Within HSE06 + SOC, positive charge carriers (holes) in Ba2AuSb [Fm-3m] is found to have a Seebeck coefficient (1e+18 cm⁻³ doping, 300 K) of 520 uV/K, a Seebeck coefficient (1e+19 cm⁻³ doping, 300 K) of 323 uV/K, a Seebeck coefficient (1e+20 cm⁻³ doping, 300 K) of 142 uV/K and a Seebeck coefficient (1e+21 cm⁻³ doping, 300 K) of 59 uV/K. Within r²SCAN + SOC, positive charge carriers (holes) in 15R-ZnS [R3m] is found to have a Seebeck coefficient (1e+18 cm⁻³ doping, 300 K) of 554 uV/K, a Seebeck coefficient (1e+19 cm⁻³ doping, 300 K) of 359 uV/K, a Seebeck coefficient (1e+20 cm⁻³ doping, 300 K) of 179 uV/K and a Seebeck coefficient (1e+21 cm⁻³ doping, 300 K) of 60 uV/K. Electron carriers in Y2Hf2O5S2 [I4/mmm] was studied in HSE06 + SOC, where its Seebeck coefficient (1e+18 cm⁻³ doping, 300 K) equals -471 uV/K, its Seebeck coefficient (1e+19 cm⁻³ doping, 300 K) equals -274 uV/K, its Seebeck coefficient (1e+20 cm⁻³ doping, 300 K) equals -87 uV/K and its Seebeck coefficient (1e+21 cm⁻³ doping, 300 K) equals -31 uV/K. Within r²SCAN + SOC, electron carriers in Cd5OS4 [I-4m2] is found to have a Seebeck coefficient (1e+18 cm⁻³ doping, 300 K) of -250 uV/K, a Seebeck coefficient (1e+19 cm⁻³ doping, 300 K) of -93 uV/K and a Seebeck coefficient (1e+20 cm⁻³ doping, 300 K) of -26 uV/K.